AcNaGeS4 (space group No. 4) by r²SCAN → depth of the polar well 5.6 meV per atom
NbLi2NaSe4 (space group No. 12) by r2SCAN+rVV10, an upper bound → depth of the polar well 0.0 meV per atom, barrier to reversing the polarisation 0.0 meV per atom
Sn2KCsO3 (space group No. 8) by r²SCAN → depth of the polar well 1.8 meV per atom, barrier to reversing the polarisation 1.8 meV per atom
MoO3·H2O (space group P1) by r2SCAN+D4 → depth of the polar well 28.8 meV per atom